DFT (r2SCAN) predicts that BaMgO₆SrW (F4̄3m) has an electron Frohlich coupling of 3.58, an electron polaron binding of 237 meV, an electron polaron mass of 3.3 m_e, a hole Frohlich coupling of 4.42, a hole polaron binding of 296 meV and a hole polaron mass of 6.7 m_e.